Formula & Symmetry & Theory & Result \\
\hline
orthorhombic SmCsGeSe₄ & P2₁2₁2₁, #19 & optB86b-vdW & cell volume V 868.0 Å³; number of atoms in the cell 28 \\
orthorhombic AgCa & Cmcm, #63 & PET-OMAD-S (machine-learned potential) & cell volume V (Z = 4) 205.7 Å³ \\
ScCuP2Se6 & P-31c & MACE-MPA-0+D3(BJ) (machine-learned potential) & cell volume V (20 atoms) 443.3 Å³ \\
tetragonal W₈Al & I4/mmm, #139 & EAM (force field) & cell volume V (18 atoms) 289.9 Å³ \\
orthorhombic ScAgSiSn & Pmmm, #47 & r²SCAN & cell volume V (Z = 1) 76.70 Å³; volume per atom 19.18 Å³ \\
SrZnF4 & I41/a & r²SCAN & cell volume V (Z = 4) 344.6 Å³ \\
orthorhombic AlK₃P₂ & Ibam, #72 & r²SCAN & cell volume V 691.7 Å³; number of formula units Z 4 \\
stannite Cu2HgSiTe4 & I-42m & PW91 & cell volume V 460.0 Å³; number of formula units Z 2 \\
cubic AlAuScLi & F4̄3m, #216 & LDA & cell volume V 250.8 Å³; number of formula units Z 4; volume per atom 15.67 Å³ \\
tetragonal BiCu₄ & I4/m, #87 & MACE-MPA-0 (machine-learned potential) & cell volume V (10 atoms) 152.9 Å³; volume per atom 15.29 Å³ \\
monoclinic SrSbSeF & C2/m, #12 & rev-vdW-DF2 & cell volume V 387.5 Å³; number of formula units Z 4 \\
orthorhombic Ag₉Mg₃La₂ & C222, #21 & r²SCAN & cell volume V 576.0 Å³; number of formula units Z 2; volume per atom 20.57 Å³ \\
tetragonal CoYSi & P4/nmm, #129 & optB88-vdW & cell volume V (Z = 2) 104.0 Å³ \\
Tl8MgSn7P8S32 & P1 & HSEsol & cell volume V 1364 Å³; number of atoms in the cell 56 \\
trigonal Al₂WHf₃ & P3̄m1, #164 & GGA-PBEsol & cell volume V 108.7 Å³; number of formula units Z 1; volume per atom 18.12 Å³ \\
orthorhombic Sn₂Ni₄Y₃Ge₂ & Immm, #71 & GGA-PBE & cell volume V 405.2 Å³; number of formula units Z 2 \\